First-principles data

When a dilute solid solution of copper in Co2N (Pnnm) is calculated with r2SCAN, the ΔH_sol(Cu) is 0.52 eV, the dissolution energy of copper at saturation is 0.52 eV, the misfit volume of Cu is 1.6 Å3 and the heat of solution at saturation minus that from the element is 0.00 eV.
We ran r2SCAN on a dilute Cu solute in UCo2B2 (I4/mmm) and found that its ΔH_sol(Cu) is 1.12 eV, its dissolution energy of copper at saturation is 1.12 eV, its misfit volume of Cu is 5.8 Å3 and its heat of solution at saturation minus that from the element is 0.00 eV.